When rhombohedral LaSb₅O₁₂(101̄4) deposited on cubic BaSnO₃(110) is calculated with r²SCAN+rVV10, the ideal work of separation is 1.25 J/m2, the minimum distance across the interface d_min is 1.96 Å and the interface dipole Δ is 0.823 eV.
When rhombohedral RbSmSe₂(101̄4) deposited on rhombohedral Al₂O₃(0001) is calculated with r²SCAN+rVV10, the ideal work of separation is 1.17 J/m2, the minimum distance across the interface d_min is 2.40 Å and the interface dipole Δ is -0.0877 eV.
We ran r²SCAN+rVV10 on cubic CeO₂(110) deposited on cubic Cu₃VS₄(110) and found that its ideal work of separation is 0.963 J/m2, its minimum distance across the interface d_min is 1.98 Å and its interface dipole Δ is -1.29 eV.
When α-Ti₃SiC₂(0001) deposited on rhombohedral Bi₂Se₃(0001) is calculated with r²SCAN+rVV10 (remark: this method failed a lab check: work of separation), the ideal work of separation is 3.15 J/m2.